DFT results

Task: estimate the r2SCAN+rVV10 result for Rb4HBr2Cl (P2/m, #10).
Answer: energy above hull 20 meV/atom, cohesive energy 2.85 eV/atom and density 3.11 g/cm³

Q: What does r2SCAN+rVV10 give for K2TbDyTe4 (P2/m, #10) (remark: 4f levels left out)?
A: The energy above hull is 0.0 meV/atom, the density is 5.41 g/cm³ and the formation energy with spin-orbit coupling is -1.645 eV/atom.

Task: estimate the r²SCAN result for RaTa2O6 (Pbam, #55).
Answer: energy above hull 0.0 meV/atom, cohesive energy 7.07 eV/atom, density 8.88 g/cm³ and formation energy with spin-orbit coupling -3.239 eV/atom

Task: estimate the r2SCAN+U+rVV10 result for Rb2MnBr4 (P21/m, #11).
Answer: energy above hull 22 meV/atom and density 3.67 g/cm³